First-principles data

- Sr3CaV4O12 in Cm: r2SCAN+U magnetization M 0.0 μB/atom
- Tl2Pa2Se5 in Cmce: r2SCAN+rVV10 electron effective mass along [001] 2.1 m_0, electron effective mass m_e* along the b direction 5.8 m_0, electron effective mass along [100] 12 m_0
- D022 TaPd₃ in I4/mmm, +3.6% [100] uniaxial strain, lateral dimensions fixed: HSE06 wavenumber of the lowest-lying optical phonon at the Brillouin zone centre (negative if imaginary) 98.47 cm^-1
- LiCa₂Cu₄FeO₈ in P4̄m2: r2SCAN+U theoretical band gap 0.8 eV
- In₂Al₄PSb₅ in P3m1, at the lattice parameters of In₂Ga₄PSb₅: r²SCAN mean nearest-neighbor separation 2.647 Å, average distance from the Al site to its 4 nearest neighbors 2.651 Å
- a-Al-Ba-Hf-Sr-O (cation ratio Al:Ba:Hf:Sr = 53:22:13:12): r2SCAN+rVV10 (remark: a learned potential made the glass) optical dielectric constant 3.14, zero-frequency dielectric constant 12.6
- WMo2 in P4/nmm: PET-MAD-S 1.6 (machine-learned potential) ΔH_f 0.0 eV per atom
- ScGa₅As in Pmmm: r²SCAN magnetization M 0.0 μB/atom
- K₆Cd₃O in C2/m: PBEsol electronic density of states near the Fermi level (within about 0.2 eV) 0.513 states/eV per atom
- CdPb2O2At2 in C2/m: r2SCAN+rVV10 magnitude of the O quadrupole coupling constant 1.08 MHz, highest O NQR frequency 0.286 MHz, V_zz(At) 28.2 ×10²¹ V/m², η of the EFG at At 0.23
- A-site-ordered perovskite SrCu₃Sn₄O₁₂: Boltzmann equation in the hybrid HSE06 mode-averaged relative phonon linewidth ⟨Γ/ω⟩ (HSE06 + BTE, 300 K) 1.09 %
- Sr₃Mg₂Cu₂P₄ in P3̄m1: r²SCAN u_rms of P along c at 298 K 0.089 Å, root-mean-square displacement of phosphorus perpendicular to the c axis at 298 K 0.079 Å
- NaLa₄Pd₁₅H in R3m, nonmagnetic calculation: r²SCAN mean atomic volume 17 Å3/atom
- Ba2PI in R-3m: r²SCAN K_0 28 GPa
- CoPd₂ in Immm: r²SCAN mean atoms-in-molecules (AIM) charge on Co 0.51 e, mean atoms-in-molecules (AIM) charge on Pd -0.26 e
- Zn₃(BO₃)(PO₄) in Cm: r²SCAN hole mass along the b-axis 1.3 m_0, hole band mass in a direction inclined at 7° to [100] 2.8 m_0, hole eff. mass (7° from ab-plane normal) 5.9 m_0
- ordered Hf₀.₅Zr₀.₅Al₂ in F4̄3m: LDA electronic density of states near the Fermi level (within about 0.2 eV) 0.356 states/eV per atom
- PdP₂ in C2/c: r²SCAN hull distance 0.0 meV/atom, cohesive energy E_c 4.12 eV per atom, density ρ 5.52 g/cm3; vs measured: density = 5.631 g/cm³ (NiP2 type, calculated from the unit cell)
- Sr4LaO(BO3)3 in Cm, holes: HSE06 + SOC thermopower at 600 K for a doping level of 1e+18 cm⁻³ 762 μV/K, thermopower at 600 K for a doping level of 1e+19 cm⁻³ 564 μV/K, thermopower at 600 K for a doping level of 1e+20 cm⁻³ 366 μV/K, thermopower at 600 K for a doping level of 1e+21 cm⁻³ 171 μV/K
- a-SiO₂/largely crystalline HfO₂ with a mixed GdO_x–BaO_x layer (75% Gd, 25% Ba): r²SCAN (remark: a learned potential made the glass) gate threshold voltage shift -0.857 V, thickness gain 2.763 Å, formation energy E_f per cation (crystalline oxide reference) -0.514 eV
- Ti₂InC MAX phase: LAK G_iso 105 GPa, isotropic Young's modulus 249 GPa, Poisson's ratio of a randomly oriented polycrystal 0.187, elastic tensor component C11 300 GPa, elastic tensor component C12 64.2 GPa, elastic tensor component C13 52.4 GPa
- α-Fe₆Ga₅: r²SCAN d ln μ/d ln V of the magnetic moment μ 0.71, bulk modulus 136 GPa
- Cr2IrAl2B2 in Cmmm: r²SCAN magnetisation μ_0M 0.13 T, degree of spin polarisation at the Fermi energy -41 %
- Sr₃As₄ in Fdd2, Sr vacancy defect (v_Sr), Wyckoff site 8a, (x, y, z) = (0, 0, 0), atomic chemical potentials minimizing the defect formation energy: r2SCAN+rVV10 with HSE06 band edges defect formation energy with E_F halfway between the VBM and CBM 1.99 eV
- NbO(AsO₄) in Pna2₁: r²SCAN elastic constant C11 175 GPa, elastic constant C12 37.0 GPa, elastic constant C13 20.3 GPa, elastic constant C22 98.1 GPa, elastic constant C23 15.3 GPa, elastic constant C33 105 GPa
- R-3m B13C2(0001) on Pmc21 InGaN2(010) [wurtzite (10-10)]: r2SCAN+rVV10 minimum atom–atom distance between film and substrate 1.47 Å
- Be₂PoTe in I4̄2d, H interstitial defect (Hᵢ): the study of a defect in HSE06 (with r2SCAN's lattice and size correction) HSE06 donor ionization energy 1.87 eV, defect acceptor ionization energy E_A − E_V calculated with HSE06 0.50 eV, HSE06 depth of the defect's deepest level from the nearer band edge 0.50 eV, formation energy of interstitial H⁺ at the valence band maximum (HSE06, relative to H₂ gas) 1.69 eV
- C₂₁H₁₂Cl₂N₂O₃ in P1̄: r2SCAN+rVV10 2p-projected electron count per C site in the occupied bands 2.7, mean energy of the filled carbon 2p states measured from the valence band edge -4.96 eV, 1s-projected electron count per H site in the occupied bands 0.7, mean energy of the filled hydrogen 1s states measured from the valence band edge -6.09 eV, 2p-projected electron count per O site in the occupied bands 4.6, mean energy of the filled oxygen 2p states measured from the valence band edge -4.16 eV
- (112̄0)-oriented Mg₂Ni₃In surface in P6₃/mmc, 7.6 Å thin film: PBEsol work function 3.9 eV
- ordered Rb₀.₅Li₀.₅Br in Immm, neutral Li vacancy defect (v_Li), 40 atoms per supercell, pure elements as reference: WC formation enthalpy 4.0 eV
- (010)-oriented ordered Ba₁.₅Ca₀.₅Sn surface in Ibam, top layer Ba, then Sn, from the bulk band edges: r²SCAN E_vac − E_VBM 2.0 eV
- SrBi₂Ta₂O₉ in Cmc2₁: r2SCAN+rVV10 and r2SCAN (remark: signs depend on the cell's orientation) piezoelectric constant e15 -0.83 C/m², piezoelectric constant e24 -0.18 C/m², piezoelectric constant e31 -0.14 C/m², piezoelectric constant e32 -0.25 C/m², piezoelectric constant e33 -0.68 C/m²